Simulation summary

CoAg4 (Ibam), under uniaxial strain of +1.5% in the [100] direction, other dimensions fixed | PBEsol+DMFT | γel 104.45 mJ/(mol K²)
Cr3Fe3N2 (P321), 1 + 1 superlattice | PBEsol+DMFT | γel 61.208 mJ/(mol K²)
ZrW2MoS8 (Pmm2) | PBEsol+DMFT | γel 7.43 mJ/(mol K²)
CoNiP (P4/nmm), +1.5% biaxial strain in the (100) plane | PBEsol+DMFT | γel 1.494 mJ/(mol K²)
FeNb2 (I4/mcm) | PBEsol+DMFT | γel 8.631 mJ/(mol K²)
TaW3Mo2 (Cmm2) | PBEsol+DMFT | γel 6.696 mJ/(mol K²)
Mo2O3 (R-3c), +1% axial strain in the [11-20] direction | PBEsol+DMFT | γel 1.170 mJ/(mol K²)
Sr2Mn2CP2 (C2/m) | PBEsol+DMFT | γel 15.477 mJ/(mol K²)
Rh2MoMg (P4/mmm) | PBEsol+DMFT | γel 7.052 mJ/(mol K²)
full-Heusler ZrCo2Ga (Fm-3m) | PBEsol+DMFT | γel 24.316 mJ/(mol K²)
AlVIr2 (Fm-3m) | PBEsol+DMFT | γel 41.40 mJ/(mol K²)
LaMn2Al2C (P4/mmm) | PBEsol+DMFT (remark: doubtful: the result may owe much to the strain of another method's geometry) | γel 43.392 mJ/(mol K²)
In2Co2Pd3 (C2/m), +3% biaxial strain parallel to (100) | PBEsol+DMFT | γel 87.57 mJ/(mol K²)
AlIr2Nb (Fm-3m) | PBEsol+DMFT | γel 15.240 mJ/(mol K²)
Al5Cu4Rh (P4/mmm) | PBEsol+DMFT | γel 6.26 mJ/(mol K²)
ScFe2CoC (P4/mmm) | PBEsol+DMFT | γel 30.875 mJ/(mol K²)